Simulation summary

Formula; Symmetry; Method; Result
TiCuAl2; I-4m2; r²SCAN; unit cell volume (Z = 2) 117.5 Å³
CsZnAlF6; P312; LDA; "unit-cell volume 143.9 Å³; number of atoms in the cell 9; volume per atom 15.99 Å³"